formula; symmetry; functional; result
AlB₂N₃; Imm2, No. 44; TM; "conventional cell volume (12 atoms) 86.92 Å³; volume per atom 7.243 Å³"
Pb2LaTaO6; R-3; r2SCAN; "conventional cell volume (hexagonal axes, Z = 3) 466.8 Å³; volume per atom 15.56 Å³"
orthorhombic BaTiO₃; -; PBEsol; "conventional cell volume (10 atoms) 127.5 Å³; volume per atom 12.75 Å³"
BaRu₂O₆; P3̄1m, No. 162; PBEsol; "conventional cell volume 130.7 Å³; number of formula units Z 1"
Cd(NH₂)I; Pmma, No. 51; r2SCAN+D4; "conventional cell volume 186.1 Å³; number of atoms in the cell 10; volume per atom 18.61 Å³"
Sr₃RhAg₂; Pnma, No. 62; r2SCAN; "conventional cell volume (Z = 4) 724.3 Å³; volume per atom 30.18 Å³"
SnGeN2; P-6m2; rev-vdW-DF2; "conventional cell volume 63.43 Å³; number of formula units Z 1; volume per atom 15.86 Å³"
SrGe(BO₃)₂; R3̄, No. 148; r2SCAN+rVV10; "conventional cell volume (hexagonal axes) 321.3 Å³; number of formula units Z 3; volume per atom 10.71 Å³"
Rb₂CaCl₂I₂; I4/mmm, No. 139; r2SCAN; "conventional cell volume (Z = 2) 537.7 Å³; volume per atom 38.41 Å³"
Nb₃W₅; Im3̄m, No. 229; SCAN; conventional cell volume (Z = 2) 261.4 Å³
Zn₄Ga₂Al; R3̄m, No. 166; r2SCAN; conventional cell volume (hexagonal axes, 21 atoms) 333.9 Å³
Zr₃Cu₄Ge₂; P6̄2m, No. 189; r2SCAN; "conventional cell volume 142.3 Å³; number of formula units Z 1"
η-Nb₄Ni₂C; -; r2SCAN; "conventional cell volume 1585 Å³; number of atoms in the cell 112; volume per atom 14.15 Å³"
KTi₂NbO₆; C2/m, No. 12; PBEsol; "conventional cell volume 509.9 Å³; number of atoms in the cell 40"
ScNiC₂; P4/nmm, No. 129; PET-OMat-S (machine-learned potential); "conventional cell volume 82.13 Å³; number of atoms in the cell 8; volume per atom 10.27 Å³"
MoSe₂; C2/m, No. 12; r2SCAN+rVV10; "conventional cell volume 252.9 Å³; number of formula units Z 4"